At the revPBE+D3 level, a 2D sheet of tin disulfide (bilayer, one layer rotated by 180°, S directly above Sn) shows a binding energy of the two layers of 0.336 J/m².